Computed values

| formula | symmetry | system | method | remark | surface formation energy [J/m^2] |
|---|---|---|---|---|---|
| Rb2Gd4Cu4S9 | No. 12 | (20-1) slab, outermost layer S, subsurface S and Cu | DFT (r2SCAN) | - | 0.62 |
| Bi2InS4I | No. 12 | (010) slab, film thickness 5.9 Å | DFT (LDA) | doubtful: it includes the strain energy of another functional's geometry | 0.64 |
| CuTcO4 | No. 63 | (011) slab | r2SCAN+U+rVV10 | - | 0.41 |
| InAlAs2 | Pna21 | (120) surface | r2SCAN+rVV10 | - | 0.74 |
| Mg2RhCu3 | No. 166 | (10-11) slab | DFT (r2SCAN) | - | 1.49 |
| NaAlI4 | No. 62 | (100) slab, outermost layer 2 I, subsurface Na | r2SCAN+rVV10 | - | 0.14 |
| Mg4Cd3ZnTe8 | P-4 | (103) surface | r2SCAN+rVV10 | - | 0.53 |
| NbRu3SnSb3 | No. 146 | (10-11) slab | r2SCAN+rVV10 | perhaps lowered by a distortion | 0.96 |
| CoVO4 | No. 12 | (100) slab, film thickness 16.6 Å | PET-OMat-S (machine-learned potential) | - | 0.71 |
| γ-Ca2GeO4 | - | (010) slab, outermost layer half a layer of Ca, subsurface O | DFT (r2SCAN) | - | 1.15 |
| Mg14ZnMnO16 | No. 123 | (001) slab | r2SCAN+U | - | 1.04 |
| Na2LiBa4AgTe4F4 | P222 | (100) surface | DFT (r2SCAN) | - | 0.58 |
| Mg2PtPd3 | No. 65 | (100) slab, film thickness 8.0 Å | DFT (PBEsol) | - | 1.68 |
| Al3SiBC4 | R3m | (10-11) surface | DFT (r2SCAN) | may be polar | 1.80 |
| In3AsP2 | No. 44 | (010) slab | DFT (r2SCAN) | - | 0.65 |
| AgHgTeF | Pmma | (011) surface | DFT (r2SCAN) | perhaps lowered by a distortion | 0.14 |